MnNi3Cu4 [C2/m, no. 12] by r²SCAN => elastic constant (C11) 308 GPa, elastic constant (C12) 112 GPa, elastic constant (C13) 111 GPa, elastic constant (C22) 248 GPa, elastic constant (C23) 151 GPa, elastic constant (C33) 265 GPa
Y4Sb3Se [Cmmm] by r2SCAN+rVV10 => mean interband ε2 from 800 to 2500 nm 2.6
AgTaF6 (silver hexafluorotantalate) [P-31c, no. 163] by r²SCAN => electron mass (in the ab plane) 4.9 m_e, electron mass (along c) 3.8 m_e
Pd9SnGe2 [P4/mmm, no. 123] by r²SCAN => elastic constant (C11) 223 GPa, elastic constant (C12) 153 GPa, elastic constant (C13) 147 GPa, elastic constant (C33) 227 GPa, elastic constant (C44) 72.5 GPa, elastic constant (C66) 72.3 GPa
AsCl5 (arsenic pentachloride) [P63/mmc, no. 194], in the SbCl5 lattice by HSE06+BSE => binding energy of the lowest direct exciton 2.394 eV
Ca2Ni4AlP3 [P-4m2, no. 115] by r²SCAN => permittivity at 633 nm (ε1) -2.1, permittivity at 633 nm (ε2) 11
ordered Mg0.5Cd0.5Te [P-4m2, no. 115], interstitial Cd, at the defect's most favorable μ limit by r2SCAN+rVV10 with HSE06 band edges (remark: further charges may be stable) => formation energy with Fermi level in mid gap 1.37 eV
a-P2O5/3C-SiC interface by r²SCAN (remark: a learned potential made the glass; this method failed its lab check) => insulator density 1.923 g/cm³, insulator's optical permittivity 1.993
V4CoAuC2 [P-6m2] by r²SCAN => states at the Fermi level per eV per atom of its element (V 3d) 1.10, states at the Fermi level per eV per atom of its element (Co 3d) 0.61, states at the Fermi level per eV per atom of its element (Au 5d) 0.13, states at the Fermi level per eV per atom of its element (C 2p) 0.052
Ca4SbPO [I4mm, no. 107] by r²SCAN => electron mass (in the ab plane) 0.23 m_e, electron mass (along c) 1.1 m_e
CsTl2NbF8 [P2/m, no. 10] by r²SCAN => energy above hull 80 meV/atom, cohesive energy 4.37 eV/atom, density 4.83 g/cm³, formation energy with spin-orbit coupling -2.818 eV/atom
HfOS [P213], Al on Hf's site by DD-RSH-CAM (remark: further charges may be stable) => transition level above valence band (0/-1) 0.72 eV, transition level below conduction band (0/-1) 3.65 eV
CsY(SeO3)2 [Pa-3, no. 205] by r²SCAN => bulk modulus 37 GPa
FrRaNbSe4 [P21/m, no. 11] by r2SCAN+rVV10 => nearest neighbours (Nb–Se) 2.38 Å, nearest neighbours (Ra–Se) 3.39 Å, nearest neighbours (Fr–Se) 3.73 Å
CoFeV4O12 [P1, no. 1] by r2SCAN+U => bulk modulus 63 GPa
AgGeF5 [C2/c, no. 15], p-type conduction by r2SCAN + SOC (remark: The holes are so heavy that they may hop rather than move in bands, which the calculation assumes) => highest power factor over relaxation time (300 K) 3.1 ×10¹⁰ W/(m K² s), highest power factor over relaxation time (600 K) 2.4 ×10¹⁰ W/(m K² s), highest power factor over relaxation time (900 K) 1.9 ×10¹⁰ W/(m K² s)